[r2SCAN meta-GGA] VMnB (P6̄2m): elastic modulus c11 = 587 GPa, elastic modulus c12 = 165 GPa, elastic modulus c13 = 172 GPa, elastic modulus c33 = 535 GPa, elastic modulus c44 = 238 GPa
[r²SCAN+rVV10] HoZnIn₅ (P4/mmm): modulus of elasticity in shear = 17 GPa, Young's modulus E = 45 GPa
[DFT-LDA] (010) ordered In₀.₅Al₀.₅S surface (Ima2), 18.0 Å film: E_vac − E_CBM = 3.80 eV
[DFT-LDA] La₅YAu₄Zn₂ (I4mm): average DOS within approximately ±0.4 eV of the Fermi level = 0.924 states/eV per atom